DFT results

Within PET-OMat-S (machine-learned potential), the Ca-Y-Lu-Rh compound Ca3YLu2Rh6 (Cmmm) is found to have a unit-cell volume of 474.7 Å³ and a number of formula units Z of 2.